Simulation summary

SevenNet-0 (machine-learned potential) run on cubic Mo15Co in Pm-3m finished: unit cell volume = 249.9 Å³, number of atoms in the cell = 16, volume per atom = 15.62 Å³
hybrid DFT (HSE06) run on orthorhombic HfTi2SiO8 in Cmm2 finished: unit cell volume (Z = 2) = 244.5 Å³
PET-MAD-S 1.6 (machine-learned potential) run on orthorhombic iridium monoboride (IrB) in Pnma finished: unit cell volume = 92.19 Å³, number of atoms in the cell = 8, volume per atom = 11.52 Å³
DFT (PBEsol) run on trigonal Al3AsSb2 in P3m1 finished: unit cell volume (12 atoms) = 323.8 Å³
SevenNet-0 (machine-learned potential) run on tetragonal Au2Ag2SnBi in I4mm finished: unit cell volume (12 atoms) = 266.6 Å³
DFT (r2SCAN) run on Mg10Hg2B18O39 in Cm finished: unit cell volume = 1283 Å³, number of formula units Z = 2
vdW-DF2 run on Zn2LaSi2 in P4/mmm finished: unit cell volume (5 atoms) = 102.1 Å³
DFT (PBEsol) run on monoclinic Sn2GeSe2S in Cm finished: unit cell volume = 576.9 Å³, number of atoms in the cell = 24